Computed values

With DFT (r2SCAN), we obtain for Sr<sub>2</sub>HfPbO<sub>6</sub> (space group Fm-3m, cubic) a cell volume (Z = 4) of 578.2 Å³.